Simulation summary

[MACE-MPA-0 (machine-learned potential)] CaGe2 in #139: volume of the unit cell (6 atoms) = 134.1 Å³, volume per atom = 22.35 Å³
[PET-OMat-S (machine-learned potential)] SrZrO3 in #12: volume of the unit cell = 313.9 Å³, number of atoms in the cell = 20
[r²SCAN] Sc5Co in #12: volume of the unit cell (12 atoms) = 262.4 Å³
[r²SCAN] Ca9(O2)(OH)16 in #12: volume of the unit cell = 980.4 Å³, number of atoms in the cell = 86